First-principles data

GGA-PBE run on Ba2SnVO6 [P4/mmm, no. 123] (remark: another spin order may be lower) finished: total magnetic moment = 1.00 μB/formula unit